Task: estimate the HSE06 result for the Mg_Na defect in H1 K1 Na2 O2 (space group I4mm, #107).
Answer: (0/+1) charge transition level above the VBM 3.80 eV and (0/+1) charge transition level below the CBM 0.04 eV